First-principles data

Calculations on CaMgSe2 (space group R3m) with AM05 yield a unit-cell volume (hexagonal axes, Z = 3) of 279.8 Å³.